Calculated properties

evGW0@r2SCAN run on AgCuMgSnTe4 in I-4, No. 82, +1% uniaxial strain along [001] finished: calculated energy gap = 0.64 eV
r2SCAN shifted to the HSE06 gap run on Cs4K3NaF8 in R-3m, No. 166 finished: static refractive index n(0) = 1.48, high-frequency dielectric constant ε∞ = 2.19, index of refraction n for 589 nm light = 1.49, long-wavelength Δn = 0.007, birefringence Δn at 589 nm = 0.007, Abbe coefficient = 80